[DFT-r2SCAN] α-Na2CO3: energy separation ΔE to the next valence band = 0.00 eV
[r2SCAN+rVV10] K3H2I3 [C2/m]: energy separation ΔE to the next valence band = 0.00 eV
[DFT-r2SCAN] NaMgH3 [Pnma]: energy separation ΔE to the next valence band = 0.34 eV
[r2SCAN+rVV10] COSCl2 [P21/c]: energy separation ΔE to the next valence band = 0.00 eV
[DFT-r2SCAN] Cu4SiP8 [I41/a]: energy separation ΔE to the next valence band = 0.00 eV
[DFT-r2SCAN] InBaLiF6 [P-31c]: energy separation ΔE to the next valence band = 0.00 eV
[r2SCAN+rVV10] YTlSiS4 [P21/m]: energy separation ΔE to the next valence band = 0.11 eV
[r2SCAN+rVV10] Au3NbTe4 [P-43m]: energy separation ΔE to the next valence band = 0.00 eV
[DFT-r2SCAN] Ag3N3O6SC [P-1]: energy separation ΔE to the next valence band = 0.10 eV
[DFT-r2SCAN] WZrMgO6 [P42nm]: energy separation ΔE to the next valence band = 0.25 eV
[DFT-r2SCAN] NbO5P [Cc]: energy separation ΔE to the next valence band = 0.18 eV
[r2SCAN+rVV10] C8H10ClN3O2 [P-1]: energy separation ΔE to the next valence band = 0.01 eV
[DFT-r2SCAN] K2AsHF6 [P1]: energy separation ΔE to the next valence band = 1.57 eV
[r2SCAN+rVV10] RbAgBrF [P-6m2]: energy separation ΔE to the next valence band = 1.38 eV
[DFT-r2SCAN] ScBaRbSi3O9 [P21/c]: energy separation ΔE to the next valence band = 0.00 eV
[r2SCAN+rVV10] ScAgTl2Cl6 [I4/m]: energy separation ΔE to the next valence band = 0.12 eV
[r2SCAN+rVV10] ZrHSeI [R3m]: energy separation ΔE to the next valence band = 0.75 eV
[DFT-r2SCAN] Rb2TlF3 [C2/m]: energy separation ΔE to the next valence band = 0.34 eV
[r2SCAN+rVV10] C10H12Br2O4 [P21/c]: energy separation ΔE to the next valence band = 0.00 eV
[DFT-r2SCAN] Ga3O3N [R-3m]: energy separation ΔE to the next valence band = 0.00 eV
[r2SCAN+rVV10] YOCl [R-3m]: energy separation ΔE to the next valence band = 0.35 eV
[r2SCAN+rVV10] C5H5NOS [Pna21]: energy separation ΔE to the next valence band = 0.00 eV
[r2SCAN+rVV10] C8H8K2O8Zn [C2/c]: energy separation ΔE to the next valence band = 0.00 eV
[DFT-r2SCAN] TiPbO3 [R-3]: energy separation ΔE to the next valence band = 1.12 eV
[DFT-r2SCAN] KCd4P3 [R-3m]: energy separation ΔE to the next valence band = 0.00 eV
[r2SCAN+rVV10] C13H7F6N5 [C2/c]: energy separation ΔE to the next valence band = 0.00 eV
[r2SCAN+rVV10] calcioaravaipaite (AlPbCa2F9): energy separation ΔE to the next valence band = 0.03 eV
[r2SCAN+rVV10] Cs2Cu2HgCl6 [C2/m]: energy separation ΔE to the next valence band = 0.06 eV
[DFT-r2SCAN] HfCuNaSe3 [Pnma]: energy separation ΔE to the next valence band = 0.00 eV
[r2SCAN+rVV10] SrRaPo2 [R-3m]: energy separation ΔE to the next valence band = 0.00 eV
[r2SCAN+rVV10] C9H5N3S [P-1]: energy separation ΔE to the next valence band = 0.04 eV
[DFT-r2SCAN] PbSrSiO4 [P212121]: energy separation ΔE to the next valence band = 0.00 eV